DFT results

CoNiPt2Ti2Zn2 [#115] | r2SCAN meta-GGA (remark: metallic, and in good metals electrons carry most of the heat) | B/G: 3.58 | longitudinal speed of sound: 4.81 km/s | shear-wave speed cs: 2.17 km/s | mean sound velocity vm: 2.45 km/s | Debye characteristic temperature: 304 K | amorphous limit of the lattice thermal conductivity: 0.89 W m⁻¹ K⁻¹
Ca4PdZn3 [Pmm2] | r2SCAN meta-GGA (remark: metallic, and in good metals electrons carry most of the heat) | B/G: 2.13 | longitudinal speed of sound: 4.03 km/s | shear-wave speed cs: 2.16 km/s | mean sound velocity vm: 2.42 km/s | Debye characteristic temperature: 245 K | amorphous limit of the lattice thermal conductivity: 0.54 W m⁻¹ K⁻¹
Sr3Ag2Sn [Cmmm] | r2SCAN meta-GGA (remark: metallic, and in good metals electrons carry most of the heat) | B/G: 1.68 | longitudinal speed of sound: 3.30 km/s | shear-wave speed cs: 1.90 km/s | mean sound velocity vm: 2.11 km/s | Debye characteristic temperature: 201 K | amorphous limit of the lattice thermal conductivity: 0.40 W m⁻¹ K⁻¹
HoMn6Sn6 [#191] | r2SCAN meta-GGA (remark: metallic, and in good metals electrons carry most of the heat) | B/G: 1.30 | longitudinal speed of sound: 4.05 km/s | shear-wave speed cs: 2.49 km/s | mean sound velocity vm: 2.75 km/s | Debye characteristic temperature: 306 K | amorphous limit of the lattice thermal conductivity: 0.70 W m⁻¹ K⁻¹
Br5Cs4Tl [#79] | r2SCAN+rVV10 | B/G: 2.64 | longitudinal speed of sound: 2.24 km/s | shear-wave speed cs: 1.13 km/s | mean sound velocity vm: 1.26 km/s | Debye characteristic temperature: 106 K | amorphous limit of the lattice thermal conductivity: 0.20 W m⁻¹ K⁻¹
AsGeNi5 [#123] | r2SCAN meta-GGA (remark: metallic, and in good metals electrons carry most of the heat) | B/G: 2.98 | longitudinal speed of sound: 5.63 km/s | shear-wave speed cs: 2.71 km/s | mean sound velocity vm: 3.05 km/s | Debye characteristic temperature: 397 K | amorphous limit of the lattice thermal conductivity: 1.2 W m⁻¹ K⁻¹
Cu10FeGe5S20Zn4 [#5] | r2SCAN meta-GGA | B/G: 2.28 | longitudinal speed of sound: 5.48 km/s | shear-wave speed cs: 2.89 km/s | mean sound velocity vm: 3.23 km/s | Debye characteristic temperature: 363 K | amorphous limit of the lattice thermal conductivity: 0.90 W m⁻¹ K⁻¹
La2MgAu4Zn3 [P-4m2] | r2SCAN meta-GGA (remark: metallic, and in good metals electrons carry most of the heat) | B/G: 5.22 | longitudinal speed of sound: 3.25 km/s | shear-wave speed cs: 1.27 km/s | mean sound velocity vm: 1.44 km/s | Debye characteristic temperature: 155 K | amorphous limit of the lattice thermal conductivity: 0.42 W m⁻¹ K⁻¹
CuHfMnS4 [#74] | r2SCAN meta-GGA | B/G: 2.41 | longitudinal speed of sound: 4.89 km/s | shear-wave speed cs: 2.53 km/s | mean sound velocity vm: 2.83 km/s | Debye characteristic temperature: 315 K | amorphous limit of the lattice thermal conductivity: 0.78 W m⁻¹ K⁻¹
LaNbO4 [#13] | r2SCAN meta-GGA | B/G: 2.52 | longitudinal speed of sound: 6.08 km/s | shear-wave speed cs: 3.09 km/s | mean sound velocity vm: 3.47 km/s | Debye characteristic temperature: 430 K | amorphous limit of the lattice thermal conductivity: 1.2 W m⁻¹ K⁻¹
Al6CuRh5 [#71] | r2SCAN meta-GGA (remark: metallic, and in good metals electrons carry most of the heat) | B/G: 2.34 | longitudinal speed of sound: 6.34 km/s | shear-wave speed cs: 3.31 km/s | mean sound velocity vm: 3.70 km/s | Debye characteristic temperature: 466 K | amorphous limit of the lattice thermal conductivity: 1.3 W m⁻¹ K⁻¹
AgCoO2 [P63/mmc] | r2SCAN+U | B/G: 3.14 | longitudinal speed of sound: 5.95 km/s | shear-wave speed cs: 2.81 km/s | mean sound velocity vm: 3.16 km/s | Debye characteristic temperature: 425 K | amorphous limit of the lattice thermal conductivity: 1.3 W m⁻¹ K⁻¹